Computed values

We ran HSE06 on NaTbSi2O6 (P21/c) (remark: 4f levels left out) and found that its calculated bandgap energy is 6.51 eV. We ran r²SCAN+U+rVV10 on MnGa2Br8 (C2/m) and found that its energy above the convex hull is 0.0 meV per atom and its calculated density is 4.09 g/cm3.